Formula & Symmetry & System & Functional & Remark & Result \\
\hline
Cu2GeHgS2Se2 & C2, #5 & - & r2SCAN with spin–orbit coupling & The undoped crystal's own electrons and holes change the coefficient by 10 μV/K or more up to 10¹⁹ per cm³ at 300 K, up to 10²⁰ at 600 K and up to 10²⁰ at 900 K, and the second set's often at heavier doping and lower temperature too. Those values, of which some even have their sign reversed, hang on the gap, and on giving electrons and holes the same relaxation time. r2SCAN usually makes a gap too narrow. HSE06 gives these bands a gap of 0.74 eV & Seebeck coefficient S of the undoped material in its most conductive direction at room temperature -73 μV/K; Seebeck coefficient S of the undoped material in its most conductive direction at 600 K -52 μV/K; Seebeck coefficient S of the undoped material in its most conductive direction at 900 K -54 μV/K; Seebeck coeff. (intrinsic, 2nd most conductive direction, 300 K) -99 μV/K; Seebeck coeff. (intrinsic, 2nd most conductive direction, 600 K) -67 μV/K; Seebeck coeff. (intrinsic, 2nd most conductive direction, 900 K) -66 μV/K \\
trigonal La2O2S(0001) on top of cubic Y2O3(110) & - & - & r2SCAN+rVV10 with HSE06 band edges & - & valence band discontinuity ΔE_v (positive if higher in La2O2S) 0.96 eV; conduction band discontinuity ΔE_c (positive if higher in La2O2S) -0.63 eV \\
NaLiGa2S4 & I-4 & - & GAM & - & atomic volume 23 A^3/atom \\
BaCu3O4 & Cmmm, #65 & at a temperature of 600 K & r2SCAN & - & third-order force as a percentage of the second-order force for classical thermal displacements 29; percentage share of four-phonon interactions in the scattering of heat-conducting phonons 15; wave-like tunneling share of κ_L in percent 16 \\
As3PRh4Ti4 & P-43m, #215 & - & r2SCAN & - & hole effective mass m_h* harmonically averaged over directions 0.546 m0; G_H 62.49 GPa; polycrystalline Young's modulus (Hill) 167.4 GPa; alloy formation enthalpy from the F-43m parent compounds TiRhAs and TiRhP 3.399 meV atom⁻¹; ν_VRH 0.340; polycrystalline longitudinal sound velocity 5.977 km/s \\
HfScSi4 & Amm2, #38 & - & r2SCAN & - & absolute value of eQV_zz/h at the hafnium nucleus 227 MHz; highest pure quadrupole resonance frequency of hafnium 48.6 MHz \\
Ga2O5Si(110) surface & Pnnm, #58 & - & r2SCAN & - & surface ionization potential (IP) 7.7 eV \\
PdSi2 & Fm-3m, #225 & - & vdW-DF-C09 & - & N(E) within ~0.2 eV of E_F 0.307 states/eV per atom; mean magnitude of the group velocity on the Fermi surface 8.298 10⁵ m/s \\